crystal & space group & functional & remark & E$_f$ [eV/atom] & experiment \\
\hline
trigonal SnZrVS$_6$ & P3m1 & LDA & doubtful: it includes the strain energy of another functional's geometry & -1.00 & - \\
KH3Se2O6 & Pbcn & rVV10 & - & -1.11 & formation enthalpy -1329.1 kJ/mol (polycrystal, 298.15 K, solution calorimetry) \\
cubic Sc$_{12}$Ni$_6$Pt & Im$\bar{3}$ & r²SCAN & - & -0.42 & - \\
orthorhombic Hf$_2$OF$_5$ & Immm & r²SCAN & - & -3.77 & - \\
orthorhombic Pt$_2$GeSi & Pmn2$_1$ & GGA-PBEsol & - & -0.62 & - \\
trigonal Hg$_2$CdTe$_2$Se & P3m1 & r²SCANh & - & -0.40 & - \\
hexagonal Sc$_3$Mg$_2$Pt$_3$ & P6$_3$/mcm & r²SCAN & - & -1.04 & - \\
VRuRhGa & P4mm & r²SCAN & - & -0.52 & - \\
tetragonal Ta$_5$Mn$_4$Fe & P4/mmm & r²SCAN & - & -0.12 & - \\
orthorhombic CdSn$_2$S$_3$ & Imm2 & r²SCAN+rVV10 & - & -0.53 & - \\
LaTeSe2O & P4/nmm, tetragonal & MACE-MPA-0 (machine-learned potential) & - & -1.64 & - \\
monoclinic WSb$_2$ & C2/m & r²SCAN+rVV10 & - & 0.26 & - \\
orthorhombic YMnInO$_5$ & Pnma & r²SCAN+U & - & -2.53 & - \\
monoclinic ScHfZr$_2$P$_4$ & P2/m & r²SCAN & - & -1.54 & - \\
monoclinic Ru$_2$P$_3$ & C2/m & r²SCAN+rVV10 & - & -0.55 & - \\
GaAlInBP4 & Pm & LDA & - & -0.21 & - \\